calciotantite (Ta4CaO11), valence-band holes | HSE06 + spin-orbit coupling | max. power factor/τ (T = 300 K) 6.4 ×10¹⁰ W/(m K² s) | max. power factor/τ (T = 600 K) 15 ×10¹⁰ W/(m K² s) | max. power factor/τ (T = 900 K) 19 ×10¹⁰ W/(m K² s)
In3Sc2Y (space group P4/mmm, tetragonal) | HISS | near-Fermi-level density of states (DOS, window half-width ≈ 0.2 eV) 0.474 states/eV per atom